Q: What does DFT (r2SCAN) give for Li2 Mg1 O4 Ti1 in Pna21?
A: The density is 2.80 g/cm³ and the cohesive energy is 5.46 eV/atom.

Task: estimate the DFT (r2SCAN) result for Be1 Cr1 F3 in Pm-3m.
Answer: density 4.21 g/cm³, cohesive energy 4.27 eV/atom and states at Fermi level 0.076 per eV per atom

Task: estimate the DFT (PBEsol) result for rock-salt ScS in Fm-3m ([110] axis strained uniaxially by +2.25%).
Answer: density 3.722 g/cm³, mean distance to the nearest neighbour 2.571 Å, shortest distance from S to its first shell of neighbours 2.571 Å, longest distance from S to its first shell of neighbours 2.586 Å and mean transverse strain -0.692 %
When unstrained ScS (Fm-3m) is measured, the density is 3.59 g/cm³ (pycnometry).

Q: What does DFT (r2SCAN) give for Cr1 Se2 Ti1 in P-3m1?
A: The density is 5.83 g/cm³ and the cohesive energy is 4.26 eV/atom.

Task: estimate the DFT (PBEsol) result for Al3 Ba1 Ge3 H3 Sr2 in R3.
Answer: density 4.379 g/cm³, mean distance to the nearest neighbour 2.130 Å, lattice constant a 7.386 Å, lattice constant c 14.79 Å, mean distance from Ba to its 3 nearest neighbours 2.583 Å and mean distance from Sr to its 3 nearest neighbours 2.480 Å

Task: estimate the DFT (r2SCAN) result for Ag5 Rb1 Se3 in P4/nbm.
Answer: density 6.93 g/cm³, energy above competing phases 3 meV/atom, cohesive energy 2.91 eV/atom and states at Fermi level 0.05 per eV per atom

Task: estimate the DFT (r2SCAN) result for Al1 K1 O4 Si1 in R-3.
Answer: density 2.36 g/cm³, energy above competing phases 88 meV/atom and cohesive energy 5.86 eV/atom
When Al1 K1 O4 Si1 (phase not stated) is measured, the density is 2.6 g/cm³ (specific gravity).

Task: estimate the DFT (PBE) result for Cl4 Fe1 K1 in Ama2.
Answer: density 1.94 g/cm³ and cohesive energy 3.20 eV/atom

Task: estimate the DFT (PBE) result for Sc3 Si1 in Cmcm.
Answer: density 3.10 g/cm³, cohesive energy 4.68 eV/atom and states at Fermi level 0.88 per eV per atom

Q: What does r2SCAN+rVV10 give for F1 H1 O1 Zn1 in Pmn21?
A: The density is 4.74 g/cm³, the energy above competing phases is 9 meV/atom and the cohesive energy is 3.78 eV/atom.

Q: What does DFT (r2SCAN) give for Co2 Fe2 Y1 in I4/mmm?
A: The density is 7.00 g/cm³, the energy above competing phases is 137 meV/atom, the cohesive energy is 4.62 eV/atom and the states at Fermi level is 0.55 per eV per atom.

Q: What does DFT (PBE) give for B1 Lu2 S3 Zr2 in P-3m1?
A: The density is 7.35 g/cm³, the energy above competing phases is 1 meV/atom, the cohesive energy is 6.04 eV/atom and the states at Fermi level is 0.35 per eV per atom.

Q: What does DFT (r2SCAN) give for In1 Ni2 Ti2 in P4/mbm?
A: The density is 7.39 g/cm³, the cohesive energy is 4.65 eV/atom and the states at Fermi level is 0.53 per eV per atom.

Task: estimate the DFT (r2SCAN) result for vacancy-ordered double perovskite Rb2PtCl6 in Fm-3m.
Answer: density 3.873 g/cm³, mean distance to the nearest neighbour 2.601 Å, lattice constant a 9.975 Å and mean distance from the Rb site to its 12 nearest neighbours 3.530 Å
In experiments on it, the density is 3.94 g/cm³ (290.65 K) and a = 9.901 Å (cubic).

Q: What does r2SCAN+rVV10 give for Hf5Sn2Te4S8 in C2/m?
A: The density is 6.18 g/cm³, the energy above competing phases is 37 meV/atom and the cohesive energy is 5.26 eV/atom.

Q: What does DFT (PBE) give for Pt1 V7 in Pm-3?
A: The density is 8.32 g/cm³, the energy above competing phases is -16 meV/atom, the cohesive energy is 5.65 eV/atom and the states at Fermi level is 1.30 per eV per atom.